the study of adsorption in HSE06+D4 (starting from r²SCAN's structures) gives the (21-30) surface of BaAg3Te3 (space group P63/m) an adsorption energy E_ads of CO calculated using HSE06 with the D4 dispersion correction of -0.40 eV.
the study of adsorption in HSE06+D4 (starting from r²SCAN+rVV10's structures) predicts that the (1 0 0) surface plane of AgRuF₇ (space group #14) has an adsorption energy E_ads of CO calculated using HSE06 with the D4 dispersion correction of -0.20 eV.